Calculations on Ga₃AlAsSb₃ (#156) with HSE06 yield a N(E) within ~0.2 eV of E_F of 0.018 states/eV per atom, a G_Hill of 35.32 GPa, an isotropic Young's modulus in the Voigt–Reuss–Hill (VRH) scheme of 87.82 GPa, an elastic stiffness coefficient c11 of 107.1 GPa, an elastic stiffness coefficient c12 of 35.59 GPa and an elastic stiffness coefficient c13 of 24.89 GPa.
Calculations on C15 TaV₂ with r2SCAN yield a formation energy from the elements of -0.12 eV per atom.
Calculations on the (111) surface of Os3Si4P3 (Im-3m) with r2SCAN yield a specific surface energy of 1.70 J/m2.
With r2SCAN, we obtain for Ac₂Mn₂S₅ (#12) a minimum manganese–sulfur bond distance d_min of 2.39 angstrom and a minimum actinium–sulfur bond distance d_min of 3.03 angstrom.
Calculations on a P dopant on a Si site (P_Si) in paracelsian-type SrGa₂Si₂O₈ (site 4e at 0.45 0.7 0.06, in the growth that favours it most) with r2SCAN with HSE06 band edges (remark: further charges may be stable) yield a defect formation energy E^f for a mid-gap Fermi level of -0.45 eV.
Calculations on Sr₂SmPaO₆ (#14) with r2SCAN yield a minimum protactinium–oxygen bond distance d_min of 2.17 angstrom, a minimum samarium–oxygen bond distance d_min of 2.33 angstrom and a minimum strontium–oxygen bond distance d_min of 2.50 angstrom.
With r2SCAN, we obtain for NaLi₂AsO₄ (#31) (at 600 K) a lattice thermal conductivity of 2.9 W/m·K, a κ_lat without phonon-isotope scattering of 2.9 W/m·K, a phonon thermal conductivity for a grain size of 100 nm of 2.5 W/m·K, a thermal diffusivity due to phonons of 0.88 mm²/s, a volumetric heat capacity at constant volume of 3.31 MJ/(m³ K) and a heat-capacity-weighted anharmonic linewidth-to-frequency ratio in percent of 5.8.
Calculations on K₂PbHgCl₆ (#146) with vdW-DF2 yield a CBM effective mass of 0.65 mₑ.
Calculations on MgCrP₂O₇ (#2) with r2SCAN+U yield an electron m* at 7° relative to the a axis of 2.0 mₑ and an effective electron mass along a direction 15° from [010] of 3.6 mₑ.
With rVV10, we obtain for HgHI (#1) a calculated band gap of 1.52 eV.
With HSE06, we obtain for cubic NaTaO3 (Pm-3m) a calculated direct band gap of 4.55 eV, a calculated band gap with SOC of 3.63 eV and a calculated spin-orbit-corrected direct band-gap energy of 4.31 eV. Experiment gives NaTaO3 (perovskite, Pnma) a band gap of 4.0 eV (powder, solid-state synthesis at 850 °C).
Calculations on HfPt5Al (P4/mmm) with r2SCAN yield a ħω_p (intraband, unscreened) of 4.40 eV, a minimum unscreened plasma energy over polarizations of 3.16 eV, a lowest bulk plasmon energy of 21.78 eV, a percentage of solar radiation absorbed by an opaque slab of 44 %, a T_lum (film thickness 10 nm) of 11 % and a hyperbolic bandwidth of 0.00 eV.
With r2SCAN, we obtain for WCo₂Rh (#63) a mean atomic volume of 12.5 Å3/atom.
Calculations on Hf3MoS5Te3 (P3m1) with PET-OMat-S (machine-learned potential) (remark: doubtful: it includes the strain energy of another functional's geometry) yield a formation energy from the elements of -1.03 eV per atom.
Calculations on Fe2P2O7 (P-1) with r2SCAN+U yield a V_zz(Fe) of 15.1 ×10²¹ V/m², a η_Q(Fe) of 0.45, a V_zz(P) of 6.52 ×10²¹ V/m² and a η_Q(P) of 0.03.
Calculations on Sr₂Pd₃O₈ (#166) with r2SCAN + spin-orbit coupling yield a spin splitting of the valence band of 0.00 meV, a valence-band linear Rashba/Dresselhaus spin-splitting coefficient of 0.00 eV Å, a CB spin splitting of 0.00 meV and a linear spin-splitting coefficient of the conduction band of 0.00 eV Å.
With r2SCAN, we obtain for Sc₄IrAu₂Zn (#166) a reflectivity for light of wavelength 450 nm of 36 %, a reflectivity for light of wavelength 550 nm of 42 %, a reflectivity for light of wavelength 633 nm of 50 % and a reflectivity for light of wavelength 650 nm of 51 %.
Calculations on La3(BO3)S3 (P-1) with r2SCAN yield a minimum boron–oxygen bond distance d_min of 1.38 angstrom, a minimum lanthanum–oxygen bond distance d_min of 2.41 angstrom and a minimum lanthanum–sulfur bond distance d_min of 2.89 angstrom.
With r2SCAN + spin-orbit coupling, we obtain for electrons in Cu₂Al₂SeS₃ (#5) a largest ratio of power factor to scattering time at 300 K with a thermopower of at least 100 μV/K in magnitude of 2.3 ×10¹⁰ W/(m K² s), a largest ratio of power factor to scattering time at 600 K with a thermopower of at least 100 μV/K in magnitude of 18 ×10¹⁰ W/(m K² s) and a largest ratio of power factor to scattering time at 900 K with a thermopower of at least 100 μV/K in magnitude of 39 ×10¹⁰ W/(m K² s).
With r2SCAN+rVV10, we obtain for CsScSnI6 (P312) a mean atomic volume of 48.7 Å3/atom.
With r2SCAN, we obtain for Y2Mg2Co (C2/c) a net magnetization of 0.00 Bohr magnetons per atom.
With r2SCAN, we obtain for SrIr₂In₉ (#191) a bulk modulus B_0 of 69 GPa.
Calculations on Zn₄S₃Te (#160) (-4.5% uniaxial strain along [0001]) with PBE0 yield a mean atomic volume of 21.5 Å3/atom.
With r2SCAN, we obtain for the Ti₂CN (101̄4) surface (#166) (Ti₂CN-terminated, with Ti₂CN beneath) a specific surface energy of 1.57 J/m2.